* CoAl (110) in contact with rhombohedral perovskite-type LaAlO$_3$ (10−10): r²SCAN+rVV10 (remark: this method failed a lab check: a work of adhesion's change between two substrates) work of separation 1.02 J/m², work of adhesion (at most twice the metal's surface energy) 1.02 J/m², contact angle 128 degrees
* chromium oxytrifluoride in P4$_1$: r²SCAN+U+rVV10 energy of formation -2.3 eV per atom